{"compound": "CuCd2GaS4", "space_group": "Cm", "method": "r²SCAN", "cell volume V [Å³]": 349.9, "number of atoms in the cell": 16}
{"compound": "1T-HfS2", "space_group": "P-3m1", "method": "vdW-DF3-opt1", "volume of the unit cell (3 atoms) [Å³]": 65.28, "volume per atom [Å³]": 21.76}
{"compound": "orthorhombic magnesium lithium vanadium oxide (MgLiVO4)", "space_group": "Cmcm", "method": "PBEsol", "cell volume V (Z = 4) [Å³]": 299.7, "volume per atom [Å³]": 10.70}
{"compound": "tetragonal Zr2Tl intermetallic", "space_group": "I4/mcm", "method": "r²SCAN", "unit cell volume [Å³]": 279.7, "number of atoms in the cell": 12}
{"compound": "tetragonal ordered Cs0.5K0.5HF2", "space_group": "I422", "method": "PET-MAD-S 1.6 (machine-learned potential)", "unit cell volume (16 atoms) [Å³]": 258.7}
{"compound": "GdBi", "space_group": "Fm-3m", "method": "r2SCAN+rVV10", "conventional cell volume (8 atoms) [Å³]": 255.4}
{"compound": "hexagonal CaRh3SiGe", "space_group": "P-6m2", "method": "AM05", "cell volume V [Å³]": 98.52, "number of formula units Z": 1}
{"compound": "cubic IrSn2 intermetallic", "space_group": "Fm-3m", "method": "RPBE", "volume of the conventional unit cell [Å³]": 271.8, "number of atoms in the cell": 12}
{"compound": "monoclinic MgBeHg8S4Se6", "space_group": "C2", "method": "PBEsol", "remark": "doubtful: it relaxed to a cell whose proportions differ from the given one's by over 8%", "cell volume V (40 atoms) [Å³]": 1034, "volume per atom [Å³]": 25.86}
{"compound": "orthorhombic TaNb3Pt12 intermetallic", "space_group": "Fmm2", "method": "PET-OMat-S (machine-learned potential)", "volume of the unit cell [Å³]": 1020, "number of formula units Z": 4}
{"compound": "orthorhombic Cu2InGaSe2S2", "space_group": "Fmm2", "method": "PBEsol", "unit-cell volume [Å³]": 672.7, "number of formula units Z": 4, "volume per atom [Å³]": 21.02}
{"compound": "SrSeO4", "space_group": "P21/c", "method": "r2SCAN+D4", "unit cell volume [Å³]": 345.4, "number of formula units Z": 4}
{"compound": "cubic PmPd6Bi intermetallic", "space_group": "Fm-3m", "method": "r²SCAN", "unit cell volume [Å³]": 560.3, "number of atoms in the cell": 32}
{"compound": "trigonal ordered PbSe0.5Te0.5", "space_group": "P-3m1", "method": "PBEsol", "unit cell volume (16 atoms) [Å³]": 610.5}
{"compound": "monoclinic niobium arsenide (NbAs2)", "space_group": "C2/m", "method": "LDA", "unit cell volume [Å³]": 208.2, "number of atoms in the cell": 12}
{"compound": "Rb2LiGdCl6", "space_group": "Fm-3m", "method": "r2SCAN+rVV10", "cell volume [Å³]": 1093, "number of atoms in the cell": 40}